First-principles data

CaIr2RhAl4 in R-3m
functional: PBEsol
conventional cell volume (hexagonal axes): 393.5 Å³
number of atoms in the cell: 24

Sn3C2Ge in I-4m2
functional: PET-OMat-S (machine-learned potential)
conventional cell volume: 244.7 Å³
number of atoms in the cell: 12
volume per atom: 20.39 Å³

Cd3F2Br4 in I4/mmm
functional: PBE
conventional cell volume (Z = 2): 568.3 Å³

alpha-ThC2 in C2/c
functional: optB86b-vdW
conventional cell volume (12 atoms): 184.8 Å³
volume per atom: 15.40 Å³

Na4W5S20 in P1
functional: r²SCAN+rVV10
conventional cell volume (29 atoms): 640.0 Å³

TiFeCoAl in F-43m
functional: PET-OMAD-S (machine-learned potential)
conventional cell volume: 188.8 Å³
number of atoms in the cell: 16
volume per atom: 11.80 Å³

perovskite-type rubidium tantalate
functional: r²SCAN+D3(BJ)-ATM
conventional cell volume: 65.27 Å³
number of formula units Z: 1
volume per atom: 13.05 Å³

ZrTa5Al3C3 in Cm
functional: r2SCAN
conventional cell volume (Z = 2): 352.6 Å³